First-principles data

rhombohedral AuOCl in R-3, #148 by DFT-r2SCAN -> band gap pressure coefficient 45.9 meV/GPa, calculated band gap volume deformation potential -2.47 eV, calculated change in the smallest direct energy gap per unit volumetric strain -2.72 eV, bulk modulus B 53.8 GPa
orthorhombic Ba3SiI2 in Fddd, #70 by r²SCAN+rVV10 -> band gap pressure coefficient -86.0 meV/GPa, calculated band gap volume deformation potential 1.92 eV, calculated change in the smallest direct energy gap per unit volumetric strain 1.79 eV, bulk modulus B 22.3 GPa
monoclinic cesium strontium thorium selenide Cs2SrThSe4 in P2/m, #10 by r²SCAN+rVV10 -> band gap pressure coefficient -38.1 meV/GPa, calculated band gap volume deformation potential 1.30 eV, calculated change in the smallest direct energy gap per unit volumetric strain 1.68 eV, bulk modulus B 34.1 GPa
SnSi2O6 in C2/c by DFT-r2SCAN -> band gap pressure coefficient 59.7 meV/GPa, calculated band gap volume deformation potential -6.45 eV, calculated change in the smallest direct energy gap per unit volumetric strain -7.04 eV, bulk modulus B 108 GPa
SrAu2F8 in I-4 by DFT-r2SCAN -> band gap pressure coefficient 9.0 meV/GPa, calculated band gap volume deformation potential -0.25 eV, calculated change in the smallest direct energy gap per unit volumetric strain -0.25 eV, bulk modulus B 27.2 GPa
Cu3TaTe2S2 in Cmm2 by DFT-r2SCAN -> band gap pressure coefficient -33.2 meV/GPa, calculated band gap volume deformation potential 1.29 eV, calculated change in the smallest direct energy gap per unit volumetric strain 1.76 eV, bulk modulus B 38.7 GPa
cubic CsPbBr3 in Pm-3m, #221 by r²SCAN+rVV10 -> band gap pressure coefficient -190 meV/GPa, calculated band gap volume deformation potential 4.38 eV, calculated change in the smallest direct energy gap per unit volumetric strain 4.38 eV, bulk modulus B 23.0 GPa [lab value: CsPbBr3 (Pnma): bulk modulus 15.5 GPa]
tetragonal Cu2NiPS4 in I-4, #82 by DFT-r2SCAN -> band gap pressure coefficient -18.1 meV/GPa, calculated band gap volume deformation potential 1.59 eV, calculated change in the smallest direct energy gap per unit volumetric strain 1.24 eV, slope of ln(magnetic moment) vs. ln(volume) 0.76, bulk modulus B 87.5 GPa